DFT results

Formula & Space group & System & Theory & Remark & Result \\
\hline
Ca2BiGaO6 & No. 14 & nitrogen substitutional on oxygen, 4e Wyckoff site, (x, y, z) = (0.36, 0.21, 0.05) & r²SCAN with HSE06 band edges & - & emission FWHM at room temperature for hole capture in charge state -1 0.54 eV \\
HgCdS2 & No. 62 & - & r²SCAN+rVV10 & - & n-type DOS effective mass 0.095 m_e; NC (300 K) 7.3e+17 cm⁻³; energy separation to the next conduction band 1.16 eV; hole eff. mass 0.68 m_e; hole DOS mass mdh 1.4 m_e; hole effective density of states (Nv) at room temperature 4.3e+19 cm⁻³ \\
SrTa2O4 & Pbcm & - & HSE06 & - & heat of formation -2.72 eV/atom \\
Hf2FeCu & Fm-3m & - & r2SCAN & - & optical dielectric constant (real part, 633 nm) -0.23; imaginary part of the relative permittivity at 633 nm 17 \\
melt-quenched amorphous W0.58Ta0.37Y0.05 & - & - & r2SCAN & a learned potential made the glass; some cells are partly ordered; this method failed its lab check & total thermal conductivity κ_tot at 600 K 10.6 W/(m·K) \\
MgFe4(PO4)4 & No. 2 & - & r²SCAN+U & - & magnetic moment per atom 0.00 Bohr magnetons per atom \\
Pnma YScO3(100) on P-4m2 Ga2AsP(112) [zincblende (110)] & - & - & r²SCAN+rVV10 & - & work per unit area to separate the interface into two free surfaces 1.37 J/m2; minimum atom–atom distance between film and substrate 1.92 angstrom; interface dipole potential step ΔV -1.34 eV \\
CdGa4Sb4Te & No. 160 & - & r2SCAN & without LO-TO splitting & top zone-centre optical mode 221 1/cm \\
La2Rh3IrSb4 & No. 115 & - & r2SCAN & - & magnetic moment per atom 0.08 Bohr magnetons per atom \\
TiSi on Si(111), with segregated C & - & - & r2SCAN & - & interfacial energy 1.46 J/m2 \\
TaCo2B3 & No. 62 & - & r2SCAN & - & density of electronic states at εF 0.35 per eV per atom \\
Ac2H2TeS & No. 164 & - & r2SCAN & - & occupied Te 5s band center relative to the valence band maximum -9.42 eV; 5p orbital population per Te atom (occupied states) 4.4; occupied Te 5p band center relative to the valence band maximum -1.01 eV; 3p orbital population per S atom (occupied states) 4.6; occupied S 3p band center relative to the valence band maximum -2.00 eV \\
Ba2RhPdGa6 & No. 166 & - & r2SCAN & metallic, and in good metals electrons carry most of the heat & bulk modulus divided by modulus of rigidity 1.93; speed of sound (longitudinal) 4.30 km/s; shear-wave speed cs 2.38 km/s; average elastic wave velocity vm 2.65 km/s; TD 281 K; minimum lattice thermal conductivity κ_min 0.64 W/(m·K) \\
D019 ZrNi3 & - & - & r2SCAN & - & interband ε2 at 3 eV 19; interband ε2 at 5 eV 8.8 \\
KUSi2O7 & No. 127 & - & r²SCAN+U & - & bulk modulus divided by modulus of rigidity 2.30; speed of sound (longitudinal) 6.46 km/s; shear-wave speed cs 3.39 km/s; average elastic wave velocity vm 3.79 km/s; TD 449 K; minimum lattice thermal conductivity κ_min 1.2 W/(m·K) \\
Ca4Ag3Si & No. 166 & - & r2SCAN & - & density of electronic states at εF 0.44 per eV per atom \\
K2AlInTe4 & I-42m & - & DD-r²SCANH & - & calculated minimum direct energy gap 2.672 eV \\
MnSc3AlHf2Nb5O24 & No. 2 & - & r2SCAN & - & density 5.74 g/cm^3; formation energy with respect to competing phases 27 meV/atom; energy of cohesion 6.90 eV/atom \\
NaAgI6 & No. 2 & - & PBEsol & - & polycrystalline shear modulus in the Voigt-Reuss-Hill approximation 4.22 GPa; VRH Young's modulus 10.88 GPa; Poisson's ratio (Voigt–Reuss–Hill average) 0.288; aggregate compressional wave velocity VP 1.771 km/s; transverse acoustic velocity vT in polycrystalline form 0.966 km/s \\
Ba3Sn2P4 & P21/c & O on P's site, site 4e at 0.07 0.68 0.2, in the growth that favours it most & r²SCAN+rVV10 with HSE06 band edges & further charges may be stable & charge-state +1 formation energy (EF at the VB maximum) 1.02 eV; charge-state -1 formation energy (EF at the VB maximum) 2.73 eV \\
Mg2PdIn5 & No. 63 & - & r2SCAN & - & Pd-4d N(EF) per eV per Pd atom 0.13; In-5s N(EF) per eV per In atom 0.11; In-5p N(EF) per eV per In atom 0.32 \\
AgCrZrS4 & No. 74 & evaluated at temperature T = 300 K & r2SCAN & - & wavenumber below which modes carry 50% of the heat in a polycrystal with 100 nm grains 49 1/cm; wavenumber below which modes carry 90% of the heat in a polycrystal with 100 nm grains 187 1/cm \\
Si2(CN2)N2 & No. 41 & nitrogen interstitial & DD-RSH-CAM & - & (+/0) donor level above the valence band 2.71 eV; (+/0) donor level below the conduction band 4.75 eV; (0/-) acceptor level above the valence band 3.36 eV; (0/-) acceptor level below the conduction band 4.11 eV; (-/2-) double acceptor level above the valence band 4.46 eV; (-/2-) double acceptor level below the conduction band 3.01 eV \\
Bi3GaTe6 & No. 166 & - & r²SCAN+rVV10 & - & volume per atom 33.2 A^3/atom \\
Bi(SeO3)Cl & No. 19 & free holes & HSE06 + spin-orbit coupling & The holes are so heavy that they may hop rather than move in bands, which the calculation assumes & highest power factor normalised by the relaxation time at room temperature 6.9 ×10¹⁰ W/(m K² s); highest power factor normalised by the relaxation time at 600 K 9.4 ×10¹⁰ W/(m K² s); highest power factor normalised by the relaxation time at 900 K 10 ×10¹⁰ W/(m K² s) \\
Ca2Ag3ZnAl4 & P-4m2 & - & r2SCAN & - & heat of formation -0.25 eV/atom \\
Mg(BH4)2 & No. 102 & n-type conduction & HSE06 + spin-orbit coupling & - & Seebeck coefficient at room temperature and a carrier concentration of 1e+18 cm⁻³ -431 μV/K; Seebeck coefficient at room temperature and a carrier concentration of 1e+19 cm⁻³ -238 μV/K; Seebeck coefficient at room temperature and a carrier concentration of 1e+20 cm⁻³ -83 μV/K \\
C6H6LaNO8S & No. 2 & - & r²SCAN+rVV10 & - & calculated minimum direct band gap 3.24 eV \\
SnPTe3 & No. 6 & Pm-type order, 50% pairs of dissimilar atoms & r2SCAN & - & calculated Eg 0.00 eV \\
PF3 & No. 40 & external pressure of 1.5 GPa & LDA & - & wavenumber of the lowest-lying optical phonon at the Brillouin zone centre (negative if imaginary) 64.73 1/cm \\
Fe2I5Br & No. 1 & - & HSE06 & - & calculated minimum direct band gap 2.02 eV; calculated Eg (with SOC) 1.73 eV \\
C2N2Se3 & Pnma & - & rVV10 & - & mh* (harmonic average over directions) 1.142 m_e \\